Calculated properties

LiRuIn2 (space group Fm-3m, cubic), 99Ru Mössbauer spectroscopy / DFT (r2SCAN) / isomer shift against Ru metal (Ru) -0.53 mm/s / quadrupole coupling (Ru) 0.00 mm/s
CaRu4Sn6 (space group I-42m, tetragonal), 99Ru Mössbauer spectroscopy / DFT (r2SCAN) / isomer shift against Ru metal (Ru) -0.50 mm/s / quadrupole coupling (Ru) 0.45 mm/s / field gradient Vzz (Ru) 5.77 ×10²¹ V/m² / field gradient's asymmetry (Ru) 0.38
La4RuTe3 (space group P2/c), 99Ru Mössbauer spectrum / r2SCAN+rVV10 / isomer shift against Ru metal (Ru) 0.47 mm/s / quadrupole coupling (Ru) -1.71 mm/s / field gradient Vzz (Ru) -22.1 ×10²¹ V/m² / field gradient's asymmetry (Ru) 0.04
Y7Ru6Sn23 (space group P-3m1, trigonal), 99Ru Mössbauer spectroscopy / DFT (r2SCAN) / isomer shift against Ru metal (Ru) -0.52 mm/s / quadrupole coupling (Ru) 0.22 mm/s / field gradient Vzz (Ru) 2.83 ×10²¹ V/m² / field gradient's asymmetry (Ru) 0.32
Ba2Ru2P2N (space group C2/m), 99Ru Mössbauer spectrum / DFT (r2SCAN) / isomer shift against Ru metal (Ru) -0.25 mm/s / quadrupole coupling (Ru) -0.17 mm/s / field gradient Vzz (Ru) -2.25 ×10²¹ V/m² / field gradient's asymmetry (Ru) 0.54
Mg2RuSn (space group P63/mmc, hexagonal), 99Ru Mössbauer spectroscopy / DFT (r2SCAN) / isomer shift against Ru metal (Ru) -0.39 mm/s / quadrupole coupling (Ru) -0.08 mm/s / field gradient Vzz (Ru) -1.00 ×10²¹ V/m² / field gradient's asymmetry (Ru) 0.00
Na2RuCl6 (space group P21/c, monoclinic), 99Ru Mössbauer spectroscopy / DFT (r2SCAN) / isomer shift against Ru metal (Ru) -0.39 mm/s / quadrupole coupling (Ru) 1.57 mm/s / field gradient Vzz (Ru) 20.3 ×10²¹ V/m² / field gradient's asymmetry (Ru) 0.15
RuGa3 (space group P42/mnm, tetragonal), 99Ru Mössbauer spectroscopy / DFT (r2SCAN) / isomer shift against Ru metal (Ru) -0.37 mm/s / quadrupole coupling (Ru) 0.13 mm/s / field gradient Vzz (Ru) 1.73 ×10²¹ V/m² / field gradient's asymmetry (Ru) 0.42
Hf2ZrRu (space group P4/mmm), 99Ru Mössbauer spectrum / DFT (r2SCAN) / isomer shift against Ru metal (Ru) -0.06 mm/s / quadrupole coupling (Ru) -0.08 mm/s / field gradient Vzz (Ru) -0.97 ×10²¹ V/m² / field gradient's asymmetry (Ru) 0.00
La3Mg2RuO9 (space group P21/c, monoclinic), 99Ru Mössbauer spectroscopy / DFT (r2SCAN) / isomer shift against Ru metal (Ru) 0.06 mm/s / quadrupole coupling (Ru) 0.04 mm/s / field gradient Vzz (Ru) 0.45 ×10²¹ V/m²
BaRuIrO6 (space group P312, trigonal), 99Ru Mössbauer spectroscopy / DFT (r2SCAN) / isomer shift against Ru metal (Ru) 0.05 mm/s / quadrupole coupling (Ru) 0.32 mm/s / field gradient Vzz (Ru) 4.19 ×10²¹ V/m² / field gradient's asymmetry (Ru) 0.00
Y4RuAl (space group C2/c), 99Ru Mössbauer spectrum / DFT (r2SCAN) / isomer shift against Ru metal (Ru) 0.19 mm/s / quadrupole coupling (Ru) -1.08 mm/s / field gradient Vzz (Ru) -13.9 ×10²¹ V/m² / field gradient's asymmetry (Ru) 0.23